Simulation summary

compound, symmetry, method, direct absorption edge (α = 1 μm⁻¹) [eV], calculated blueshift of the absorption onset from the bandgap [eV], direct absorption edge (α = 10 μm⁻¹) [eV], "linear absorption coefficient (direct transitions, 589 nm) [per μm]", ideal solar conversion efficiency of a 0.5 micron thick PV cell without phonon-assisted absorption [%]
NaSrBr2Cl, Cmcm, r²SCAN+rVV10 shifted to the HSE06 gap, 5.83, 0.15, 6.45, 0.00, 0.0
perovskite YScO₃, -, r²SCAN shifted to the HSE06 gap, 6.43, 0.10, 6.70, 0.00, 0.0
SrY₂PtO₆, P2₁/c, r²SCAN shifted to the HSE06 gap, 4.03, 0.21, 4.30, 0.00, 0.0
Rb₂NaScBr₆, I4/m, r²SCAN+rVV10 shifted to the HSE06 gap, 4.77, 0.11, 4.88, 0.00, 0.0
Sr₂Cu(SeO₃)₃, P1̄, r²SCAN shifted to the HSE06 gap, 3.76, 0.01, 4.39, 0.00, 0.3
Hf₂MoO₄(PO₄)₂, Pbcn, r²SCAN shifted to the HSE06 gap, 4.91, 0.12, 5.35, 0.00, 0.0
Rb₅Hf₂F₁₃, C2/m, r²SCAN shifted to the HSE06 gap, 8.85, 0.47, 9.68, 0.00, 0.0
BiRh(SeO₃)₃, P2₁2₁2₁, r²SCAN shifted to the HSE06 gap + SOC, 3.45, 0.31, 4.05, 0.00, 1.6
LiAg₂InCl₆, R3, r²SCAN shifted to the HSE06 gap, 4.07, 0.48, 4.69, 0.00, 0.1